Simulation summary

r²SCAN run on C4 N2 Sc1 Ti5 in P-3m1 finished: net moment per formula unit = 0.00 μB
r2SCAN+D4 run on Cl1 F2 H1 in Cmc2_1 finished: total spin moment per formula unit = 0.00 μB
r2SCAN+rVV10 run on C11H15CrN2O10 in C2/c finished: total magnetic moment per formula unit = 0.00 μB
r²SCAN run on B4 Ta3 Zr1 in Pmm2 finished: magnetic moment per formula unit = 0.00 μB
r2SCAN+rVV10 run on Ba2UTiS6 in C2/m finished: magnetic moment = 2.0 μB/formula unit
HSE run on beta-SrCN2 finished: magnetic moment per formula unit = 0.00 μB
optB86b-vdW run on Fe3N in P6322 finished: total magnetic moment = 5.88 μB/formula unit
r2SCAN+U+rVV10 run on Cu1 O2 in Pbca finished: magnetic moment = 0.00 μB per formula unit
LDA run on L10 PtMn finished: magnetic moment = 0.00 μB per formula unit
r2SCANh run on Ba7MnTa16O48 in P-31m (remark: the magnetic order is undecided) finished: magnetic moment = 5.00 μB per formula unit
PBEsol+SOC run on Ni2 O4 Pb1 in Fd-3m (remark: another spin order may be lower) finished: magnetic moment = 2.98 μB per formula unit
TASK run on SnVTe4 in P-6m2 (remark: another spin order may be lower) finished: magnetic moment = 1.01 μB/formula unit